Within r²SCAN, the titanium manganese nickel antimonide Ti2MnNi3Sb3 (space group Imm2) is found to have a bulk modulus of 128 GPa.
Within r²SCAN, the Hf-Cu-Al compound HfCu6Al6 (space group Immm) is found to have a ratio of the second-greatest to the greatest of the three principal plasma energies of 0.84, a share of sunlight that a flat surface absorbs of 38 %, a transmittance of daylight through a film 10 nm thick of 21 %, a plasmonic quality −ε1/ε2 at 633 nm of 0.09, a reflectance at 633 nm of 58 % and a contrast of the reflectance between polarisations at 633 nm of 10 points.